Computed values

Nb9Co4Ge in I4/mcm / r²SCAN, quasi-harmonic to first order / mean linear thermal expansion at 300 K by r2SCAN 7.6 10⁻⁶/K / mean linear thermal expansion from 300 to 1000 K by r2SCAN 8.0 10⁻⁶/K / mean Grüneisen parameter at 300 K by r2SCAN 1.61 / thermal pressure coefficient at 300 K by r2SCAN 4.10 MPa/K
ZrY2N3 in I4/mmm / r²SCAN, quasi-harmonic to first order / mean linear thermal expansion at 300 K by r2SCAN 8.0 10⁻⁶/K / mean linear thermal expansion from 300 to 1000 K by r2SCAN 9.1 10⁻⁶/K / mean Grüneisen parameter at 300 K by r2SCAN 1.82 / thermal pressure coefficient at 300 K by r2SCAN 4.53 MPa/K